formula  symmetry  case  theory  result  experiment
PtCrRhO6  P-31c  -  r2SCAN meta-GGA  total magnetic moment per atom 0.1 μ_B/atom  -
Ga2Se2Te  I41md  (110) plane strained biaxially by -4.5%, remaining dimensions unchanged  PET-MAD-S 1.6 (machine-learned potential)  ΔE vs. the undeformed cell 24.60 meV per atom; direction-averaged in-plane stress σip (positive for tension) -3.409 GPa  -
half-Heusler titanium nickel tin  F-43m  -  r2SCAN+rVV10  shear modulus (isotropic average) 78.3 GPa; aggregate Young's modulus 198 GPa; isotropic Poisson's ratio 0.266; C11 254 GPa; C12 84.8 GPa; C13 84.8 GPa  shear modulus = 67.5 GPa (half-Heusler, isotropic polycrystal, printed as c44, RUS), Young's modulus = 171.6 GPa (half-Heusler, polycrystal, RUS), Poisson's ratio = 0.271 (half-Heusler, polycrystal, RUS)
Pd6Ba2SbTe  C2/m  -  r2SCAN meta-GGA  avg. Im ε_inter for λ from 800 to 2500 nm 16  -